cubic HfPo [Fm-3m, #225]
functional: DFT (PBEsol)
unit cell volume (8 atoms): 210.3 Å³

cubic SnSTe [F-43m, #216]
functional: DFT (PBE)
conventional cell volume (48 atoms): 1427 Å³

tetragonal La<sub>2</sub>SrO<sub>2</sub>F<sub>4</sub> [I4/mmm, #139]
functional: HSE06 hybrid DFT
conventional cell volume: 267.6 Å³
number of atoms in the cell: 18

monoclinic SnPt<sub>2</sub>CaSb [P2<sub>1</sub>/m, #11]
functional: r2SCAN meta-GGA
unit cell volume (10 atoms): 223.6 Å³

rhombohedral TiW<sub>4</sub> [R-3m, #166]
functional: EAM (force field)
volume of the conventional unit cell (hexagonal axes): 243.8 Å³
number of atoms in the cell: 15

wurtzite InSb [P6<sub>3</sub>mc, #186]
functional: MACE-MPA-0 (machine-learned potential)
unit cell volume (4 atoms): 144.4 Å³

orthorhombic Cs<sub>2</sub>B<sub>4</sub>O<sub>7</sub> [Fdd2, #43]
functional: r²SCAN+rVV10
cell volume V (Z = 8): 1560 Å³

hexagonal BeNaAs [P-6m2, #187]
functional: r2SCAN meta-GGA
cell volume V (Z = 1): 56.88 Å³

vacancy-ordered double perovskite ZrRb<sub>2</sub>Cl<sub>6</sub>
functional: PET-MAD-S 1.6 (machine-learned potential)
unit cell volume (36 atoms): 1068 Å³
volume per atom: 29.67 Å³

orthorhombic TlSbO<sub>2</sub> [Pbcm, #57]
functional: r²SCAN+rVV10
cell volume (Z = 4): 330.2 Å³

orthorhombic CdAlPd<sub>4</sub>Ca<sub>4</sub> [Pmmm, #47]
functional: DFT (PBEsol)
conventional cell volume (Z = 1): 217.3 Å³

cubic Mg<sub>2</sub>Si [Fm-3m, #225]
functional: DFT-LDA
volume of the unit cell (Z = 4): 245.3 Å³
volume per atom: 20.44 Å³